Calculated properties

Crystal	Symmetry	Case	Method	Electron mobility μ_e along the most favorable axis, from full electron–phonon matrix elements [cm² V⁻¹ s⁻¹]	Weighted electron mobility μ(m*_DOS/m_e)^(3/2) [cm² V⁻¹ s⁻¹]	Electron transport lifetime τ_tr [fs]	Thermopower magnitude at an electron density of 10¹⁸ cm⁻³ from the same model [uV/K]	Share of electron resistivity from LA and TA phonon scattering (nearest 5%) [%]	m*_DOS (electrons, HSE06 bands) [m_e]
GeBr2	P21/m	carriers: electrons	PBEsol, with HSE06's band energies	160	28	12	400	10	0.50